Calculated properties

Na2MnSnBr6 (#146) was studied in PET-OMat-S (machine-learned potential), where its cell volume (hexagonal axes) equals 925.8 Å³ and its number of formula units Z equals 3. Within GGA-PBE, RhPd2 (#164) is found to have a cell volume (3 atoms) of 44.67 Å³. Within r²SCAN, Pd2CuH2 (#139) is found to have a cell volume (10 atoms) of 94.10 Å³ and a volume per atom of 9.410 Å³. Within MACE-MPA-0 (machine-learned potential), SnTe2 (#205) is found to have a cell volume (Z = 4) of 443.0 Å³.